Calculated properties

1. GaAuTe (space group P21/c, no. 14): r²SCAN+rVV10 and r²SCAN strongest infrared line 186 cm-1, strongest infrared line's intensity 114 km/mol, total infrared intensity 536 km/mol, highest polar longitudinal frequency 251 cm-1
2. RuOF2 (space group Immm, no. 71): r²SCAN+rVV10 and HSE06 strongest infrared line 727 cm-1, strongest infrared line's intensity 14400 km/mol, total infrared intensity 15428 km/mol, highest polar longitudinal frequency 992 cm-1
3. ZnMo2O7 (space group P21): r²SCAN strongest infrared line 779 cm-1, strongest infrared line's intensity 3085 km/mol, total infrared intensity 7909 km/mol, highest polar longitudinal frequency 1011 cm-1
4. V2Mn2BaO8 (space group R-3, no. 148): r²SCAN+U and HSE06 strongest infrared line 724 cm-1, strongest infrared line's intensity 5178 km/mol, total infrared intensity 9407 km/mol, highest polar longitudinal frequency 969 cm-1
5. MoFe2O4 (space group C2/m, no. 12): r²SCAN+U and HSE06 strongest infrared line 564 cm-1, strongest infrared line's intensity 1116 km/mol, total infrared intensity 4999 km/mol, highest polar longitudinal frequency 676 cm-1
6. AgBS2 (space group R3c, no. 161): r²SCAN strongest infrared line 854 cm-1, strongest infrared line's intensity 584 km/mol, total infrared intensity 1335 km/mol, highest polar longitudinal frequency 970 cm-1
7. CaAg(SeO4)2 (space group C2/m): r²SCAN and HSE06 strongest infrared line 793 cm-1, strongest infrared line's intensity 1913 km/mol, total infrared intensity 6999 km/mol, highest polar longitudinal frequency 958 cm-1
8. AlGaN2 (space group Pmc21, no. 26): r²SCAN strongest infrared line 581 cm-1, strongest infrared line's intensity 1075 km/mol, total infrared intensity 3892 km/mol, highest polar longitudinal frequency 848 cm-1